First-principles data

Within SevenNet-l3i5 (machine-learned potential), Cu2CdSnTe2S2 (Fmm2, #42) is found to have a unit cell volume (Z = 4) of 831.6 Å³ and a volume per atom of 25.99 Å³.
Within r2SCAN+rVV10, InCl (indium monochloride) (Fm-3m, #225) is found to have a unit-cell volume (8 atoms) of 252.3 Å³.
VFeSi (Pnma, #62) was studied in r2SCAN, where its volume of the conventional unit cell equals 148.7 Å³, its number of formula units Z equals 4 and its volume per atom equals 12.39 Å³.
BeCu2GeTe4 (I-4) was studied in r2SCAN, where its volume of the unit cell equals 409.8 Å³ and its number of atoms in the cell equals 16.
rock salt sodium fluoride was studied in PET-OMAD-S+D3(BJ) (machine-learned potential), where its volume of the conventional unit cell equals 95.95 Å³, its number of formula units Z equals 4 and its volume per atom equals 11.99 Å³.
Within r2SCAN, MoCu (R-3m, #166) is found to have a unit cell volume (hexagonal axes, Z = 3) of 83.18 Å³.
Within r2SCAN, Li4RhH4 (I4/m, #87) is found to have a unit cell volume (Z = 2) of 159.1 Å³ and a volume per atom of 8.840 Å³.
Within PBEsol, Sr2SbNbTe6 (P-3m1, #164) is found to have a unit cell volume of 339.5 Å³ and a number of atoms in the cell of 10.
Within PBEsol, ScGa2AlN4 (Cmmm) is found to have a unit cell volume of 153.4 Å³ and a number of atoms in the cell of 16.
BiBrCl2 (Pnma, #62) was studied in r2SCAN+rVV10, where its conventional cell volume (16 atoms) equals 445.9 Å³.
Zr3GeO8 (I-42m) was studied in rigid-ion Morse (force field), where its cell volume (24 atoms) equals 265.9 Å³.
Within r2SCAN, Ti3Co3GeSi2 (P-6, #174) is found to have a cell volume of 116.6 Å³ and a number of atoms in the cell of 9.
Within rigid-ion Morse (force field), NaCl-type baria is found to have a volume of the conventional unit cell of 166.5 Å³ and a number of atoms in the cell of 8.
InCu3O2 (R-3m, #166) was studied in WC, where its conventional cell volume (hexagonal axes) equals 279.4 Å³ and its number of formula units Z equals 3.
Within PBE, CuAgIn2Se4 (I-4, #82) is found to have a unit cell volume (16 atoms) of 434.0 Å³.
Within rev-vdW-DF2, InAlS3 (R3m) is found to have a volume of the conventional unit cell (hexagonal axes) of 331.9 Å³, a number of atoms in the cell of 15 and a volume per atom of 22.13 Å³.
Li2BiSbSeS3 (R3m) was studied in r2SCAN+rVV10, where its unit cell volume (hexagonal axes, Z = 3) equals 512.2 Å³ and its volume per atom equals 21.34 Å³.
Within r2SCAN, Ge24N31H (R3m, #160) is found to have a volume of the conventional unit cell (hexagonal axes) of 1677 Å³ and a number of atoms in the cell of 168.
Within r2SCAN, NaLaY6Zr2N10 (P-6m2, #187) is found to have a cell volume V (Z = 1) of 288.8 Å³ and a volume per atom of 14.44 Å³.
Within r2SCAN, CsNaAc2O4 (Cmcm, #63) is found to have a volume of the unit cell of 657.0 Å³ and a number of atoms in the cell of 32.
Within PBEsol, YGa2 (Cmcm, #63) is found to have a unit cell volume (Z = 4) of 247.1 Å³.
NiLi6 (R-3m, #166) was studied in PBEsol, where its volume of the unit cell (hexagonal axes, 21 atoms) equals 328.9 Å³ and its volume per atom equals 15.66 Å³.
Within r2SCAN, Li3MgSiN3 (Pbca, #61) is found to have a cell volume of 618.2 Å³, a number of formula units Z of 8 and a volume per atom of 9.660 Å³.
Within r2SCAN, ordered Ag8Si0.5Ge0.5 (C2/m, #12) is found to have a unit-cell volume of 616.8 Å³, a number of atoms in the cell of 36 and a volume per atom of 17.13 Å³.
Li2TaSbO6 (R-3, #148) was studied in r2SCAN, where its cell volume (hexagonal axes) equals 313.8 Å³ and its number of formula units Z equals 3.
Within PBEsol, ZnPtBi2O8 (P2/m, #10) is found to have a volume of the unit cell of 148.2 Å³, a number of atoms in the cell of 12 and a volume per atom of 12.35 Å³.
Within PBEsol, HfTiMo2Si8 (Pm, #6) is found to have a unit cell volume of 173.6 Å³ and a number of formula units Z of 1.
beta-elemental tin was studied in PBEsol, where its unit cell volume (4 atoms) equals 107.5 Å³.
Be2Sn2PAs3 (C2, #5) was studied in r2SCAN, where its unit cell volume (16 atoms) equals 345.9 Å³ and its volume per atom equals 21.62 Å³.
SrO2 (Pa-3) was studied in HSE06, where its unit cell volume equals 190.4 Å³ and its number of formula units Z equals 4.
SrCaTi2O6 (R3, #146) was studied in r2SCAN+D3(BJ)-ATM, where its cell volume V (hexagonal axes) equals 375.3 Å³, its number of formula units Z equals 3 and its volume per atom equals 12.51 Å³.
Within HSE06+D3, VOF3 (vanadyl trifluoride) (P42nm, #102) is found to have a cell volume V (20 atoms) of 269.8 Å³.